First-principles data

orthorhombic Sc2W3O12 by r2SCAN → bulk over shear modulus 1.41, longitudinal sound speed 3.93 km/s, transverse sound speed 2.37 km/s, mean sound speed 2.62 km/s, Debye temperature 296 K, minimum lattice thermal conductivity 0.69 W/(m K)
Au2Ga2Se3S in C2 by r2SCAN → bulk over shear modulus 2.03, longitudinal sound speed 2.76 km/s, transverse sound speed 1.51 km/s, mean sound speed 1.68 km/s, Debye temperature 174 K, minimum lattice thermal conductivity 0.39 W/(m K)
Y2FeSi2 in C2/m, #12 by r2SCAN (remark: metallic, and in good metals electrons carry most of the heat) → bulk over shear modulus 1.37, longitudinal sound speed 6.08 km/s, transverse sound speed 3.69 km/s, mean sound speed 4.08 km/s, Debye temperature 452 K, minimum lattice thermal conductivity 1.0 W/(m K)
La11V12O36 in P1 by r2SCAN+U → bulk over shear modulus 2.09, longitudinal sound speed 6.76 km/s, transverse sound speed 3.65 km/s, mean sound speed 4.08 km/s, Debye temperature 528 K, minimum lattice thermal conductivity 1.5 W/(m K)
FeZn4 in I4/m, #87 by r2SCAN (remark: metallic, and in good metals electrons carry most of the heat) → bulk over shear modulus 2.96, longitudinal sound speed 4.48 km/s, transverse sound speed 2.16 km/s, mean sound speed 2.43 km/s, Debye temperature 305 K, minimum lattice thermal conductivity 0.87 W/(m K)
CaW2B6 in Immm by r2SCAN (remark: metallic, and in good metals electrons carry most of the heat) → bulk over shear modulus 1.40, longitudinal sound speed 7.43 km/s, transverse sound speed 4.49 km/s, mean sound speed 4.97 km/s, Debye temperature 678 K, minimum lattice thermal conductivity 1.9 W/(m K)
Sm2Cr2C3 in C2/m, #12 by r2SCAN (remark: metallic, and in good metals electrons carry most of the heat) → bulk over shear modulus 2.23, longitudinal sound speed 5.59 km/s, transverse sound speed 2.96 km/s, mean sound speed 3.31 km/s, Debye temperature 408 K, minimum lattice thermal conductivity 1.1 W/(m K)
Sr2GeS4 in P21/m, #11 by r2SCAN+rVV10 → bulk over shear modulus 2.11, longitudinal sound speed 4.26 km/s, transverse sound speed 2.29 km/s, mean sound speed 2.56 km/s, Debye temperature 261 K, minimum lattice thermal conductivity 0.58 W/(m K)
Cs4Au3 in I-43d, #220 by r2SCAN (remark: metallic, and in good metals electrons carry most of the heat) → bulk over shear modulus 2.14, longitudinal sound speed 1.72 km/s, transverse sound speed 0.92 km/s, mean sound speed 1.03 km/s, Debye temperature 86 K, minimum lattice thermal conductivity 0.16 W/(m K)
RuAuAl2 in P4/mmm by r2SCAN (remark: metallic, and in good metals electrons carry most of the heat) → bulk over shear modulus 2.23, longitudinal sound speed 5.40 km/s, transverse sound speed 2.86 km/s, mean sound speed 3.20 km/s, Debye temperature 392 K, minimum lattice thermal conductivity 1.0 W/(m K)
Mg2MnWO6 in R3 by r2SCAN+U → bulk over shear modulus 2.15, longitudinal sound speed 6.39 km/s, transverse sound speed 3.42 km/s, mean sound speed 3.82 km/s, Debye temperature 514 K, minimum lattice thermal conductivity 1.5 W/(m K)
Y5BiP6 in C2/m, #12 by r2SCAN → bulk over shear modulus 1.45, longitudinal sound speed 5.85 km/s, transverse sound speed 3.51 km/s, mean sound speed 3.88 km/s, Debye temperature 404 K, minimum lattice thermal conductivity 0.88 W/(m K)
Ni3(SeO3)3·H2O in P-1, #2 by r2SCAN+U → bulk over shear modulus 1.60, longitudinal sound speed 4.48 km/s, transverse sound speed 2.62 km/s, mean sound speed 2.90 km/s, Debye temperature 375 K, minimum lattice thermal conductivity 1.0 W/(m K)
YAlWO6 in P-31c, #163 by r2SCAN → bulk over shear modulus 2.11, longitudinal sound speed 6.69 km/s, transverse sound speed 3.61 km/s, mean sound speed 4.03 km/s, Debye temperature 527 K, minimum lattice thermal conductivity 1.5 W/(m K)
Y2Au2Si3 in Cmcm, #63 by r2SCAN (remark: metallic, and in good metals electrons carry most of the heat) → bulk over shear modulus 2.04, longitudinal sound speed 4.83 km/s, transverse sound speed 2.63 km/s, mean sound speed 2.93 km/s, Debye temperature 327 K, minimum lattice thermal conductivity 0.79 W/(m K)